Simulation summary

orthorhombic MgGa14Sn (Amm2, #38) by r²SCAN -> volume of the unit cell (Z = 2) 617.0 Å³
tetragonal IrAgNi2Al4 (I4mm, #107) by PET-OMat-S (machine-learned potential) -> volume of the unit cell 218.2 Å³, number of formula units Z 2, volume per atom 13.63 Å³
trigonal Hf2Ti3N4 (P-3m1, #164) by OFR2 -> volume of the unit cell (9 atoms) 101.9 Å³, volume per atom 11.32 Å³
tetragonal TaPt (P4/mmm, #123) by PET-OMAD-S (machine-learned potential) -> volume of the unit cell (2 atoms) 31.71 Å³
tetragonal Co4AgAl5 (P4/mmm, #123) by PET-OMat-S (machine-learned potential) -> volume of the unit cell (Z = 1) 125.9 Å³
monoclinic RbAuO2 (C2/m, #12) by r²SCAN -> volume of the unit cell (8 atoms) 147.9 Å³, volume per atom 18.49 Å³
tetragonal Sc2InN3 (I4/mmm, #139) by PET-OMAD-S (machine-learned potential) -> volume of the unit cell (12 atoms) 139.6 Å³
orthorhombic V2Ru2Co3Pt (Fmmm, #69) by r²SCAN -> volume of the unit cell 391.8 Å³, number of atoms in the cell 32, volume per atom 12.24 Å³
zinc blende scandium phosphide by PBE -> volume of the unit cell (8 atoms) 208.0 Å³
MnFe3Ni2 (C2/m) by MEAM (force field) -> volume of the unit cell 280.8 Å³, number of formula units Z 4
Th2O2Te (I4/mmm) by PBEsol -> volume of the unit cell (Z = 2) 200.6 Å³
Na2PbNiO4 (P2/m) by r2SCAN+U -> volume of the unit cell (Z = 1) 95.12 Å³, volume per atom 11.89 Å³
CuC8H16S4Br (I4) by r2SCAN+rVV10 -> volume of the unit cell 607.2 Å³, number of formula units Z 2
monoclinic Ca3Mg3Ag5Au (Cm, #8) by r²SCAN -> volume of the unit cell (Z = 2) 544.9 Å³
monoclinic MgPb4Te3SSe (Cm, #8) by PET-OMAD-S (machine-learned potential) -> volume of the unit cell (Z = 2) 583.2 Å³
delta-Ni2Al3 (P-3m1) by TM -> volume of the unit cell (Z = 1) 66.96 Å³, volume per atom 13.39 Å³